First-principles data

formula; functional; areal energy density of the interface [J/m^2]
TiCr2 on SiGe(110); DFT (r2SCAN); 0.19
TiB2/AlGaN2 (000-1) interface; DFT (r2SCAN); 0.80
NbIr/InGaP2 (001) interface; DFT (r2SCAN); 0.51
ScNiSi/GaN (000-1) interface; DFT (r2SCAN); 1.23
VNi3/ZnS (001) interface; DFT (r2SCAN); 1.22
TiNi3/β-Ga2O3 (-201) interface; DFT (r2SCAN); -0.44
LaCu2/Si (111) interface; DFT (r2SCAN); -0.32
Pt2Si/Si (111) interface, with segregated Te; DFT (r2SCAN); 0.60
Rh/BeTe (110) interface; DFT (r2SCAN); 0.57
ZrSi on Si(001), with segregated Ir; DFT (r2SCAN); 1.20
ZrGa2/AlGaN2 (0001) interface; DFT (r2SCAN); 1.34
BaSi6/AlGaN2 (0001) interface; DFT (r2SCAN); 0.76
GdSi on Si(110); DFT (r2SCAN); 0.93
MoIr3/Ga2AsSb (001) interface; DFT (r2SCAN); 1.06
Na on Ge(110); DFT (r2SCAN); 0.05
YB2/InAlAs2 (110) interface; DFT (r2SCAN); 0.53
LaTe/GaN (10-10) interface; DFT (r2SCAN); 0.78
NbPt2/BAs (110) interface; DFT (r2SCAN); 1.54
Nb4N5/SiGe (110) interface; DFT (r2SCAN); 1.63
YAu/AlN (000-1) interface; DFT (r2SCAN); 0.95
TaC/ZnO (000-1) interface; DFT (r2SCAN); -1.21
Au/BeTe (110) interface; DFT (r2SCAN); 0.88
Eu on ZnO(10-10); DFT (r2SCAN); -3.90
Ti2Ga3/CdSe (0001) interface; DFT (r2SCAN); 0.21